DFT results

C₁₄H₁₃NO₃S (P1̄) by HSE06 hybrid DFT -> calculated band gap 3.67 eV
Hf2NiCu3AlGa (P3m1), +2.25% biaxial strain in the (0001) plane, other dimensions held by OFR2 -> calculated band gap 0.00 eV